At the LDA level, monoclinic ordered Mg3Sb0.5As1.5 in Cm, no. 8 shows a unit cell volume (20 atoms) of 430.2 Å³. According to LDA, YScZnIn in P42/mmc has a unit cell volume of 168.9 Å³ and a number of atoms in the cell of 8. At the r²SCAN+rVV10 level, orthorhombic Ba2Pd3Bi5 in Ibam, no. 72 shows a cell volume of 1124 Å³ and a number of formula units Z of 4. At the PET-OMat-S (machine-learned potential) level, orthorhombic In2NSb in Pmc2_1, no. 26 shows a unit cell volume (8 atoms) of 196.3 Å³. At the PBEsol level, InAuSb2 in P3m1 shows a conventional cell volume of 124.0 Å³ and a number of atoms in the cell of 4. According to PBEsol, cubic cadmium sulphide in F-43m, no. 216 has a unit-cell volume (Z = 4) of 197.8 Å³. At the PBEsol level, cubic lithium tantalate in Pm-3m, no. 221 shows a cell volume V (Z = 1) of 60.61 Å³ and a volume per atom of 12.12 Å³. According to PBE, rhombohedral HfSnO4 in R-3m, no. 166 has a conventional cell volume (hexagonal axes, Z = 3) of 202.9 Å³. According to r²SCAN+rVV10, tetragonal ordered InSb0.5As0.5 in I-42d, no. 122 has a volume of the unit cell of 499.8 Å³ and a number of atoms in the cell of 16. At the HSE06 level, orthorhombic La7BiTa8O8N16 in Fmm2, no. 42 shows a unit cell volume of 2106 Å³, a number of formula units Z of 4 and a volume per atom of 13.16 Å³. At the HSE06 level, monoclinic Na2TeBr3Cl3 in Cm, no. 8 shows a unit cell volume (Z = 2) of 583.4 Å³ and a volume per atom of 32.41 Å³. At the PBE level, beta-tungsten monoboride shows a unit cell volume (Z = 4) of 83.92 Å³. According to BEEF-vdW, orthorhombic Cs2Pt3Se4 in Fmmm, no. 69 has a volume of the unit cell of 1141 Å³ and a number of formula units Z of 4. According to MACE-MPA-0 (machine-learned potential), trigonal Gd2CN2O2 in P-3m1, no. 164 has a conventional cell volume of 104.0 Å³ and a number of atoms in the cell of 7. At the r2SCAN level, trigonal CaPdTeO6 in P-31c, no. 163 shows a unit cell volume of 232.9 Å³, a number of atoms in the cell of 18 and a volume per atom of 12.94 Å³. At the SevenNet-0 (machine-learned potential) level, trigonal WCrSi4C6 in P3m1, no. 156 shows a unit-cell volume of 128.8 Å³, a number of formula units Z of 1 and a volume per atom of 10.74 Å³. At the r2SCAN level, rhombohedral Zr4C3P in R-3m, no. 166 shows a unit cell volume (hexagonal axes, 24 atoms) of 344.8 Å³ and a volume per atom of 14.37 Å³. At the r²SCAN+D3(BJ) level, trigonal BGaAlP3 in P3m1, no. 156 shows a unit cell volume (6 atoms) of 104.7 Å³ and a volume per atom of 17.44 Å³. At the r²SCAN+U level, nickelblödite (Na2Ni(SO4)2·4H2O) shows a cell volume V (Z = 2) of 484.0 Å³ and a volume per atom of 9.680 Å³. At the HSE06 level, rhombohedral Sc4AuCu2Cd in R-3m, no. 166 shows a unit cell volume (hexagonal axes) of 460.5 Å³ and a number of formula units Z of 3. At the Stillinger-Weber (force field) level, Cd3ZnS2Se2 in Pm shows a unit cell volume of 199.2 Å³ and a number of atoms in the cell of 8. According to LDA, monoclinic Al4As3P in Pm, no. 6 has a cell volume V of 179.6 Å³ and a number of formula units Z of 1. According to HSE06, tetragonal NbIr2Cu in P4/mmm, no. 123 has a volume of the conventional unit cell (4 atoms) of 56.98 Å³. According to PBEsol, cubic MnAu in Pm-3m, no. 221 has a unit cell volume (2 atoms) of 30.88 Å³ and a volume per atom of 15.44 Å³. According to r²SCAN+rVV10, rhombohedral Na3Ce3SnS8 in R-3m, no. 166 has a cell volume V (hexagonal axes) of 1128 Å³ and a number of formula units Z of 3. At the PBEsol level, hexagonal Rh3In in P6_3/mmc, no. 194 shows a cell volume V of 119.8 Å³ and a number of atoms in the cell of 8. At the PET-OMat-S (machine-learned potential) level, monoclinic YScInN3 in C2/m, no. 12 shows a volume of the unit cell of 316.2 Å³, a number of atoms in the cell of 24 and a volume per atom of 13.18 Å³. According to LDA, trigonal SrCd2Bi2 in P-3m1, no. 164 has a unit-cell volume of 152.1 Å³ and a number of formula units Z of 1. According to PBEsol, orthorhombic GaBiO4 in Cmmm, no. 65 has a volume of the unit cell (Z = 2) of 142.1 Å³. According to r2SCAN, monoclinic LiCdGe in P2_1/c, no. 14 has a unit cell volume of 248.0 Å³ and a number of atoms in the cell of 12. According to r2SCAN, Si2N2Te in Cmc21 has a volume of the conventional unit cell of 325.2 Å³, a number of atoms in the cell of 20 and a volume per atom of 16.26 Å³. At the PBEsol level, hexagonal BaHfSe3 in P6_3/mmc, no. 194 shows a conventional cell volume (Z = 2) of 270.8 Å³ and a volume per atom of 27.08 Å³.